Crystal, Space group, Method, Remark, Result
rubidium hexaiodostannate, Fm-3m, r2SCAN + spin-orbit coupling, "The undoped crystal's own electrons and holes change the coefficient by 10 μV/K or more up to 10¹⁹ per cm³ at 300 K, up to 10²⁰ at 600 K and up to 10²⁰ at 900 K, and the second set's often at heavier doping and lower temperature too. Those values, of which some even have their sign reversed, hang on the gap, and on giving electrons and holes the same relaxation time. r2SCAN usually makes a gap too narrow. HSE06 gives these bands a gap of 0.56 eV", undoped thermopower S at 300 K with relaxation time inversely proportional to the DOS -263 μV K⁻¹; undoped thermopower S at 600 K with relaxation time inversely proportional to the DOS -163 μV K⁻¹; undoped thermopower S at 900 K with relaxation time inversely proportional to the DOS -128 μV K⁻¹
Mg14MnTiO16, Pmmm, r2SCAN+U, -, ΔE to next VB (same spin) 0.00 eV